HSE06 gives Si₂Ge₃C in No. 44 a unit-cell volume (Z = 2) of 213.9 Å³ and a volume per atom of 17.83 Å³.
r2SCAN+rVV10 gives grossite calcium dialuminate a unit-cell volume (Z = 4) of 591.8 Å³.
r2SCAN+rVV10 predicts that Cs2CaSiTe4 in I-42m has a unit-cell volume (Z = 2) of 629.1 Å³.
PBE predicts that Na₂GeTeO₆ in No. 163 has a unit-cell volume (20 atoms) of 252.0 Å³.
MACE-MPA-0+D3(BJ) (machine-learned potential) predicts that Lu₄SO₅ in No. 5 has a unit-cell volume (20 atoms) of 294.9 Å³.
HSEsol predicts that alpha-titanium(III) oxide has a unit-cell volume (hexagonal axes, 30 atoms) of 301.8 Å³.
r2SCAN+U gives Cu2Mg3(PO4)3 in C2/c a unit-cell volume of 869.6 Å³, a number of atoms in the cell of 80 and a volume per atom of 10.87 Å³.
MACE-MPA-0 (machine-learned potential) predicts that nickel germanide (NiGe) in No. 12 has a unit-cell volume of 217.9 Å³, a number of formula units Z of 8 and a volume per atom of 13.62 Å³.
PBE+D3(BJ) predicts that MoSeTe in No. 160 has a unit-cell volume (hexagonal axes) of 196.9 Å³ and a number of atoms in the cell of 9.
HSE03 predicts that LaNiGa₅ in No. 123 has a unit-cell volume (7 atoms) of 132.0 Å³.
HISS gives Rh₃Cu₆In₂Sn in No. 12 a unit-cell volume (24 atoms) of 342.4 Å³.
r²SCAN predicts that HfZr2Ta3Mn6 in Cmmm has a unit-cell volume (24 atoms) of 359.5 Å³.
LAK predicts that TiTa2Mo in Immm has a unit-cell volume of 143.9 Å³ and a number of atoms in the cell of 8.
r²SCAN predicts that AlCo in Pnma has a unit-cell volume (Z = 4) of 93.52 Å³.
PET-OMat-S (machine-learned potential) predicts that SnGe3SSe3 in Pmm2 has a unit-cell volume of 193.8 Å³, a number of formula units Z of 1 and a volume per atom of 24.23 Å³.
r²SCAN gives Be8S7O in Imm2 a unit-cell volume (Z = 2) of 446.8 Å³.